Computed values

Q: What does DFT (r2SCAN) give for cubic Sn4Au5Mn4 (P-43m)?
A: The volume of the unit cell (13 atoms) is 268.2 Å³.